{"formula": "SrPd2Sn2", "sg": "C2/m", "xc": "MACE-MPA-0 (machine-learned potential)", "volume of the unit cell [Å³]": 247.5, "number of formula units Z": 2}
{"formula": "Hg₅SeTe₄", "sg": "I4̄m2, #119", "xc": "GGA-PBEsol", "volume of the unit cell [Å³]": 666.4, "number of atoms in the cell": 20}
{"formula": "V₃Al", "sg": "Pm3̄n, #223", "xc": "r²SCAN", "unit-cell volume [Å³]": 109.4, "number of atoms in the cell": 8}
{"formula": "TiMoSi2", "sg": "Pmm2", "xc": "PET-OMAD-S (machine-learned potential)", "volume of the unit cell (4 atoms) [Å³]": 56.89}
{"formula": "Sn5C4O", "sg": "R-3m", "xc": "HSE06", "unit cell volume (hexagonal axes, Z = 3) [Å³]": 413.5}
{"formula": "InNbP₂Br₂", "sg": "Pm, #6", "xc": "SevenNet-0+D3(BJ) (machine-learned potential)", "unit cell volume [Å³]": 144.0, "number of atoms in the cell": 6, "volume per atom [Å³]": 24.00}
{"formula": "HfZr₂S₃Te₃", "sg": "Cm, #8", "xc": "rev-vdW-DF2", "unit cell volume [Å³]": 474.5, "number of atoms in the cell": 18, "volume per atom [Å³]": 26.36}
{"formula": "Zr₄TcPd₁₁", "sg": "I4/mmm, #139", "xc": "r²SCAN", "unit-cell volume (Z = 2) [Å³]": 512.3}
{"formula": "D8m pentamolybdenum trisilicide", "xc": "GGA-PBE", "unit cell volume [Å³]": 460.5, "number of formula units Z": 4}
{"formula": "Hf₃Ga", "sg": "Cmcm, #63", "xc": "r²SCAN", "cell volume [Å³]": 328.0, "number of formula units Z": 4, "volume per atom [Å³]": 20.50}
{"formula": "Pb₅SSe₂Te₂", "sg": "R3m, #160", "xc": "PET-OMat-S (machine-learned potential)", "cell volume V (hexagonal axes) [Å³]": 944.3, "number of formula units Z": 3}
{"formula": "V₃Mn₅Co₃Zn", "sg": "P3m1, #156", "xc": "GGA-PBEsol", "unit-cell volume [Å³]": 135.2, "number of atoms in the cell": 12}
{"formula": "LiNiPO4", "sg": "Pnma", "xc": "vdW-DF2", "unit cell volume [Å³]": 294.3, "number of atoms in the cell": 28}
{"formula": "Sn2PtS5Se", "sg": "P3m1", "xc": "PBE+D3(BJ)", "cell volume (Z = 1) [Å³]": 190.5}
{"formula": "rubidium tetrachloroferrate(III)", "sg": "Cc, #9", "xc": "r2SCAN+U+rVV10", "cell volume (24 atoms) [Å³]": 741.4}
{"formula": "TlGa3Al2N6", "sg": "P3m1", "xc": "GGA-PBEsol", "volume of the conventional unit cell (Z = 1) [Å³]": 143.1}
{"formula": "Hf₂SeBr₅", "sg": "Cm, #8", "xc": "rev-vdW-DF2", "conventional cell volume [Å³]": 462.1, "number of formula units Z": 2}
{"formula": "calcium hydride fluoride", "sg": "Pmmn, #59", "xc": "GGA-PBEsol", "unit cell volume [Å³]": 79.00, "number of atoms in the cell": 6}
{"formula": "iron(II) perrhenate", "sg": "P1̄, #2", "xc": "r2SCAN+U", "cell volume V [Å³]": 2358, "number of atoms in the cell": 77}
{"formula": "Y₃Fe₂Ge₃", "sg": "Cmcm, #63", "xc": "r²SCAN", "unit cell volume (32 atoms) [Å³]": 634.9}
{"formula": "Ta₂TiN₃", "sg": "P6₃/mmc, #194", "xc": "HSE06", "unit cell volume [Å³]": 123.9, "number of formula units Z": 2, "volume per atom [Å³]": 10.32}
{"formula": "BaSiN2", "sg": "I-42d", "xc": "SOGGA11", "unit cell volume [Å³]": 226.7, "number of formula units Z": 4, "volume per atom [Å³]": 14.17}
{"formula": "AgCuAl₂S₄", "sg": "I4̄2m, #121", "xc": "GGA-PBEsol", "volume of the conventional unit cell (16 atoms) [Å³]": 308.8}
{"formula": "zinc telluride", "sg": "F4̄3m, #216", "xc": "Stillinger-Weber (force field)", "unit-cell volume (Z = 4) [Å³]": 227.1}